Computed values

Zn₃Mg₂S₂Se₃ (R3m) / DFT-r2SCAN / formation energy -1.14 eV/atom